[r2SCAN] filled skutterudite PrFe₄P₁₂, 57Fe Mössbauer spectrum: isomer shift against α-iron (Fe) = 0.03 mm/s, quadrupole splitting (Fe) = 0.45 mm/s, field gradient Vzz (Fe) = 2.68 ×10²¹ V/m², field gradient's asymmetry (Fe) = 0.00